| Crystal | Symmetry | Method | Result |
|---|---|---|---|
| RuTaSe4 | Pmn21, orthorhombic | r2SCAN+rVV10 | energy above hull 27 meV/atom; cohesive energy 5.02 eV/atom; states at Fermi level 0.23 per eV per atom; unenhanced Sommerfeld coefficient 3.18 mJ/(mol K²); density 7.68 g/cm³; formation energy with spin-orbit coupling -0.716 eV/atom |
| GaNbPd2 | P4/mmm, tetragonal | DFT (r2SCAN) | energy above hull 74 meV/atom; cohesive energy 4.83 eV/atom; states at Fermi level 0.59 per eV per atom; unenhanced Sommerfeld coefficient 5.56 mJ/(mol K²); density 10.24 g/cm³ |
| Pt2Pd5Fe4 | C2/m, monoclinic | DFT (r2SCAN) | energy above hull 34 meV/atom; cohesive energy 4.78 eV/atom; states at Fermi level 0.59 per eV per atom; unenhanced Sommerfeld coefficient 15.4 mJ/(mol K²); density 12.16 g/cm³; formation energy with spin-orbit coupling -0.185 eV/atom |
| PtCoTe4 | C2/m, monoclinic | r2SCAN+rVV10 | energy above hull 9 meV/atom; cohesive energy 3.83 eV/atom; states at Fermi level 0.28 per eV per atom; unenhanced Sommerfeld coefficient 3.90 mJ/(mol K²); density 8.90 g/cm³; formation energy with spin-orbit coupling -0.296 eV/atom |
| PtIrLaGe2 | P4/nmm, tetragonal | DFT (r2SCAN) | energy above hull 0.0 meV/atom; cohesive energy 5.88 eV/atom; states at Fermi level 0.35 per eV per atom; unenhanced Sommerfeld coefficient 4.05 mJ/(mol K²); density 11.75 g/cm³; formation energy with spin-orbit coupling -0.968 eV/atom |
| GaZrHf4 | C2/m, monoclinic | DFT (r2SCAN) | energy above hull 105 meV/atom; cohesive energy 5.81 eV/atom; states at Fermi level 0.85 per eV per atom; unenhanced Sommerfeld coefficient 11.94 mJ/(mol K²); density 11.56 g/cm³; formation energy with spin-orbit coupling -0.146 eV/atom |
| YAu2Zn2 | I4/mmm | DFT (r2SCAN) | energy above hull 16 meV/atom; cohesive energy 3.38 eV/atom; states at Fermi level 0.42 per eV per atom; unenhanced Sommerfeld coefficient 4.95 mJ/(mol K²); density 10.6 g/cm³; formation energy with spin-orbit coupling -0.623 eV/atom |
| AgSc6C3 | P21/m, monoclinic | DFT (r2SCAN) | energy above hull 34 meV/atom; cohesive energy 5.50 eV/atom; states at Fermi level 0.63 per eV per atom; unenhanced Sommerfeld coefficient 14.9 mJ/(mol K²); density 4.04 g/cm³ |
| Mn2VTa | P4/mmm, tetragonal | DFT (r2SCAN) | energy above hull 88 meV/atom; cohesive energy 4.86 eV/atom; states at Fermi level 0.25 per eV per atom; unenhanced Sommerfeld coefficient 2.32 mJ/(mol K²); density 10.98 g/cm³; formation energy with spin-orbit coupling -0.096 eV/atom |
| Y6Ru5Rh | Cmmm | DFT (r2SCAN) | energy above hull 21 meV/atom; cohesive energy 5.53 eV/atom; states at Fermi level 0.56 per eV per atom; unenhanced Sommerfeld coefficient 15.8 mJ/(mol K²); density 8.07 g/cm³ |
| ordered Zr0.5Ti0.5Ni | P21/m, monoclinic | DFT (r2SCAN) | energy above hull 5 meV/atom; cohesive energy 5.34 eV/atom; states at Fermi level 0.61 per eV per atom; unenhanced Sommerfeld coefficient 2.86 mJ/(mol K²); density 7.08 g/cm³ |
| InPt4La2Sb3 | P-4m2, tetragonal | DFT (r2SCAN) | energy above hull 35 meV/atom; cohesive energy 5.06 eV/atom; states at Fermi level 0.36 per eV per atom; unenhanced Sommerfeld coefficient 8.4 mJ/(mol K²); density 11.24 g/cm³; formation energy with spin-orbit coupling -0.971 eV/atom |
| Co5CuSe8 | F-43m, cubic | DFT (r2SCAN) | energy above hull 0.0 meV/atom; cohesive energy 3.76 eV/atom; states at Fermi level 0.26 per eV per atom; unenhanced Sommerfeld coefficient 8.5 mJ/(mol K²); density 6.65 g/cm³ |
| Al3Cu2Ni3 | P-1, triclinic | DFT (r2SCAN) | energy above hull 108 meV/atom; cohesive energy 4.46 eV/atom; states at Fermi level 0.41 per eV per atom; unenhanced Sommerfeld coefficient 7.68 mJ/(mol K²); density 6.75 g/cm³ |
| Zn4Ca3 | Immm, orthorhombic | DFT (r2SCAN) | energy above hull 17 meV/atom; cohesive energy 2.00 eV/atom; states at Fermi level 0.78 per eV per atom; unenhanced Sommerfeld coefficient 12.95 mJ/(mol K²); density 3.73 g/cm³ |
| In3YCa2 | P4/mmm, tetragonal | DFT (r2SCAN) | energy above hull 7 meV/atom; cohesive energy 3.17 eV/atom; states at Fermi level 0.39 per eV per atom; unenhanced Sommerfeld coefficient 5.58 mJ/(mol K²); density 5.14 g/cm³ |
| Nb4MoS8 | P63/mmc | DFT (r2SCAN) | energy above hull 9 meV/atom; cohesive energy 5.48 eV/atom; states at Fermi level 0.13 per eV per atom; unenhanced Sommerfeld coefficient 4.0 mJ/(mol K²); density 5.03 g/cm³ |
| Fr3P | P63/mmc | r2SCAN+rVV10 | energy above hull 26 meV/atom; states at Fermi level 0.15 per eV per atom; unenhanced Sommerfeld coefficient 1.40 mJ/(mol K²); density 6.05 g/cm³; formation energy with spin-orbit coupling -0.263 eV/atom |
| AlOs2Sc3 | P4/mmm, tetragonal | DFT (r2SCAN) | energy above hull 30 meV/atom; cohesive energy 5.83 eV/atom; states at Fermi level 0.45 per eV per atom; unenhanced Sommerfeld coefficient 6.30 mJ/(mol K²); density 8.60 g/cm³; formation energy with spin-orbit coupling -0.495 eV/atom |
| ZnAu2Cu | P4/mmm, tetragonal | DFT (r2SCAN) | energy above hull 0.0 meV/atom; cohesive energy 3.21 eV/atom; states at Fermi level 0.29 per eV per atom; unenhanced Sommerfeld coefficient 2.72 mJ/(mol K²); density 14.42 g/cm³; formation energy with spin-orbit coupling -0.162 eV/atom |
| GaIrV6 | Amm2, orthorhombic | DFT (r2SCAN) | energy above hull 85 meV/atom; cohesive energy 5.08 eV/atom; states at Fermi level 0.37 per eV per atom; unenhanced Sommerfeld coefficient 6.96 mJ/(mol K²); density 8.82 g/cm³; formation energy with spin-orbit coupling -0.339 eV/atom |
| IrPd2Te4 | C2/m, monoclinic | DFT (r2SCAN) | energy above hull 91 meV/atom; cohesive energy 3.76 eV/atom; states at Fermi level 0.49 per eV per atom; unenhanced Sommerfeld coefficient 8.12 mJ/(mol K²); density 9.43 g/cm³; formation energy with spin-orbit coupling -0.262 eV/atom |
| CuAcLaS4 | P21/m, monoclinic | DFT (r2SCAN) | energy above hull 12 meV/atom; cohesive energy 5.20 eV/atom; states at Fermi level 0.09 per eV per atom; unenhanced Sommerfeld coefficient 1.54 mJ/(mol K²); density 5.75 g/cm³; formation energy with spin-orbit coupling -1.891 eV/atom |
| Au6Ca2Ge | Fm-3m, cubic | DFT (r2SCAN) | energy above hull 89 meV/atom; cohesive energy 3.66 eV/atom; states at Fermi level 0.36 per eV per atom; unenhanced Sommerfeld coefficient 7.56 mJ/(mol K²); density 11.68 g/cm³; formation energy with spin-orbit coupling -0.477 eV/atom |
| ordered Ba0.4Sr0.4Ca0.2 | Immm, orthorhombic | DFT (r2SCAN) | energy above hull 49 meV/atom; cohesive energy 1.92 eV/atom; states at Fermi level 0.48 per eV per atom; unenhanced Sommerfeld coefficient 1.12 mJ/(mol K²); density 2.86 g/cm³ |
| Zn8Mg3Y3 | Immm, orthorhombic | DFT (r2SCAN) | energy above hull 16 meV/atom; cohesive energy 2.42 eV/atom; states at Fermi level 0.49 per eV per atom; unenhanced Sommerfeld coefficient 16.2 mJ/(mol K²); density 5.35 g/cm³ |
| Pt3PdLa2P4 | P-4m2, tetragonal | DFT (r2SCAN) | energy above hull 59 meV/atom; cohesive energy 5.41 eV/atom; states at Fermi level 0.26 per eV per atom; unenhanced Sommerfeld coefficient 6.2 mJ/(mol K²); density 10.07 g/cm³; formation energy with spin-orbit coupling -1.143 eV/atom |
| Pt3NiFe | C2/c, monoclinic | DFT (r2SCAN) | energy above hull 52 meV/atom; cohesive energy 5.50 eV/atom; states at Fermi level 0.80 per eV per atom; unenhanced Sommerfeld coefficient 9.45 mJ/(mol K²); density 16.66 g/cm³; formation energy with spin-orbit coupling -0.215 eV/atom |
| Ce6Mg23C | Fm-3m | DFT (r2SCAN) | energy above hull 0.0 meV/atom; cohesive energy 2.46 eV/atom; states at Fermi level 0.62 per eV per atom; unenhanced Sommerfeld coefficient 43.5 mJ/(mol K²); density 3.10 g/cm³ |
| Rh7Sr4P6 | Im-3m, cubic | DFT (r2SCAN) | energy above hull 238 meV/atom; cohesive energy 4.71 eV/atom; states at Fermi level 0.26 per eV per atom; unenhanced Sommerfeld coefficient 10.5 mJ/(mol K²); density 6.91 g/cm³ |
| Zn3Ca2 | Cmcm, orthorhombic | DFT (r2SCAN) | energy above hull 21 meV/atom; cohesive energy 1.99 eV/atom; states at Fermi level 0.68 per eV per atom; unenhanced Sommerfeld coefficient 8.00 mJ/(mol K²); density 3.92 g/cm³ |
| YMnS3 | Pnma | DFT (r2SCAN) | energy above hull 82 meV/atom; cohesive energy 4.82 eV/atom; states at Fermi level 0.15 per eV per atom; unenhanced Sommerfeld coefficient 1.75 mJ/(mol K²); density 4.29 g/cm³ |